Computed values

crystal & symmetry & case & functional & remark & E_form [eV] \\
\hline
cubic spinel Rh2CuO4 & - & neutral vacancy on the Rh sublattice (V_Rh), 28-atom cell, chemical potentials of the pure elements & DFT (r2SCAN) & - & 1.88 \\
AgKRbP & No. 11 & neutral vacancy on the P sublattice (V_P), 32-atom cell, chemical potentials of the pure elements & PET-OMat-S (machine-learned potential) & - & 2.18 \\
ZnPtBa & No. 194 & neutral vacancy on the Pt sublattice (V_Pt), 36-atom cell, chemical potentials of the pure elements & DFT (r2SCAN) & - & 1.92 \\
PtZn7 & Fm-3m & neutral C interstitial, 32-atom cell, Zn-rich & MACE-MPA-0 (machine-learned potential) & - & 2.80 \\
Hf6MnZn5 & Immm & neutral Zn vacancy (next to 8 Hf, 2 Mn and 4 Zn), 24-atom cell, from the pure elements & PET-OMat-S (machine-learned potential) & - & 1.52 \\
Y4SiSe3 & No. 139 & neutral vacancy on the Y sublattice (V_Y), in the yttrium-rich limit, 4e position at fractional coordinates 0, 0, 0.24 & DFT (r2SCAN) & - & 1.86 \\
Zn3Sr4F14 & No. 189 & neutral vacancy on the F sublattice (V_F), Wyckoff 2d, x = 1/3, y = 2/3, z = 0.5, fluorine-rich growth & DFT (r2SCAN) & Another defect let the crystal relax to a form that is 2 meV per atom lower, so the crystal is unstable at 0 K, and these numbers are for the undistorted form & 5.30 \\
Al2Ga6As7Sb & No. 25 & neutral vacancy on the As sublattice (V_As) (site 2 of 4), 32-atom cell, chemical potentials of the pure elements & hybrid DFT (HSE06) & doubtful: it includes the strain energy of another functional's geometry & 4.19 \\
AlGa3Zn3 & No. 148 & neutral He at an interstitial site (He_i), 28-atom cell, chemical potentials of the pure elements & DFT (r2SCAN) & - & 1.89 \\
Ti3SiO8 & No. 8 & neutral Ti self-interstitial (Ti_i), 36-atom cell, chemical potentials of the pure elements & r2SCAN+D3(BJ) & doubtful: it includes the strain energy of another functional's geometry & -0.63 \\
Al3Ga3PAs5 & No. 1 & neutral Al self-interstitial (Al_i), 24-atom cell, chemical potentials of the pure elements & DFT (LDA) & doubtful: it includes the strain energy of another functional's geometry & 2.17 \\
Na3SbSe3 & No. 198 & neutral vacancy on the Na sublattice (V_Na), 4a position, fractional coordinates 0.08, 0.08, 0.08, sodium-rich environment & r2SCAN+rVV10 & - & 2.96 \\